First-principles data

crystal & functional & remark & result \\
\hline
glassy SiO$_{2}$-La$_{2}$O$_{3}$-ZrO$_{2}$ (molar ratio 67.5:25:7.5) & r²SCAN+rVV10 & a learned potential made the glass & mean Born charge (La) 4.01 e; mean Born charge (O) -2.02 e; mean Born charge (Si) 3.24 e; mean Born charge (Zr) 4.64 e \\
glassy Al$_{2}$O$_{3}$-Y$_{2}$O$_{3}$ (molar ratio 62:38) & r²SCAN+rVV10 & a learned potential made the glass & mean Born charge (Al) 2.74 e; mean Born charge (O) -2.06 e; mean Born charge (Y) 3.63 e \\
amorphous Zr57Ta43 oxide & r²SCAN+rVV10 & a learned potential made the glass & mean Born charge (O) -2.53 e; mean Born charge (Ta) 5.95 e; mean Born charge (Zr) 5.33 e \\
glassy B$_{47}$N$_{46}$C$_{7}$ (3.114 g/cc) & r²SCAN+rVV10 & a learned potential made the glass; the glass is under strong stress & mean Born charge (B) 2.06 e; mean Born charge (C) 0.06 e; mean Born charge (N) -2.11 e \\
glassy B$_{67}$H$_{24}$N$_{9}$ (1.426 g/cc) & r²SCAN+rVV10 & a learned potential made the glass & mean Born charge (B) 0.32 e; mean Born charge (H) -0.13 e; mean Born charge (N) -1.97 e \\
amorphous Nb35Ti7Te58 oxide & r²SCAN+rVV10 & a learned potential made the glass & mean Born charge (Nb) 6.36 e; mean Born charge (O) -2.36 e; mean Born charge (Te) 4.42 e; mean Born charge (Ti) 5.52 e \\
glassy TiO$_{2}$-Al$_{2}$O$_{3}$ (molar ratio 93.6:6.4) & r²SCAN+rVV10 & a learned potential made the glass & mean Born charge (Al) 3.34 e; mean Born charge (O) -2.57 e; mean Born charge (Ti) 5.20 e \\
glassy SnO$_{2}$-SiO$_{2}$-Ga$_{2}$O$_{3}$ (molar ratio 51.7:33.3:14.9) & r²SCAN+rVV10 & a learned potential made the glass & mean Born charge (Ga) 2.95 e; mean Born charge (O) -1.87 e; mean Born charge (Si) 3.34 e; mean Born charge (Sn) 3.89 e \\
glassy S$_{38}$Sb$_{27}$Ge$_{21}$As$_{14}$ & r²SCAN+rVV10 & a learned potential made the glass & mean Born charge (As) -0.63 e; mean Born charge (Ge) 2.28 e; mean Born charge (S) -2.14 e; mean Born charge (Sb) 1.53 e \\
glassy Hf$_{0.59}$Zr$_{0.41}$O$_{1.02}$N$_{0.65}$ & r²SCAN+rVV10 & a learned potential made the glass & mean Born charge (Hf) 4.92 e; mean Born charge (N) -3.35 e; mean Born charge (O) -2.72 e; mean Born charge (Zr) 5.00 e \\